A neutral vacant silicon site (next to 3 Hf, 1 Si and 5 Ta) in monoclinic Hf2Ta3Si4 (space group P21/c, No. 14) (pure-element reservoirs, 36-atom supercell) was studied in r2SCAN, where its energy of formation equals 2.60 eV.